Simulation summary

Calculations on monoclinic bismuth pyrotitanate (Bi2Ti2O7) (C2/m) with r2SCAN yield a cell volume of 321.0 Å³ and a number of atoms in the cell of 22.
With r2SCAN, we obtain for monoclinic Sn2GeSi5 (Cm) a unit-cell volume of 379.8 Å³, a number of formula units Z of 2 and a volume per atom of 23.74 Å³.
Calculations on monoclinic Ba2AlGeP (P2_1/m) with LDA yield a unit cell volume of 304.7 Å³ and a number of formula units Z of 2.
Calculations on orthorhombic cesium lead bromide (CsPbBr3) (Pnma) with PET-OMAD-S+D3(BJ) (machine-learned potential) yield a conventional cell volume (20 atoms) of 685.3 Å³.
Calculations on trigonal Zr5InB8Sb (P3m1) with r2SCAN+rVV10 yield a cell volume V (15 atoms) of 193.2 Å³.
Calculations on triclinic KAgC2O5 (P1) with r2SCAN yield a cell volume (Z = 1) of 122.0 Å³.
Calculations on α-aluminum with PBE+D3(BJ) yield a volume of the unit cell of 63.10 Å³, a number of atoms in the cell of 4 and a volume per atom of 15.78 Å³.
Calculations on 4H-gold (P6_3/mmc) with PET-MAD-S 1.6 (machine-learned potential) yield a volume of the conventional unit cell (4 atoms) of 71.38 Å³ and a volume per atom of 17.85 Å³.
Calculations on hexagonal boron triiodide (BI3) (P6_3/m) with r2SCAN+rVV10 yield a unit-cell volume (8 atoms) of 303.6 Å³.
Calculations on trigonal AuPdSn2 (P-3m1) with PBE yield a cell volume of 87.99 Å³ and a number of formula units Z of 1.
Calculations on monoclinic Al2TeS4 (C2/m) with HSE06+D3 yield a volume of the conventional unit cell (Z = 2) of 339.6 Å³ and a volume per atom of 24.26 Å³.
With r2SCAN, we obtain for monoclinic AgScMoO5 (P2_1/c) a volume of the unit cell of 440.0 Å³, a number of atoms in the cell of 32 and a volume per atom of 13.75 Å³.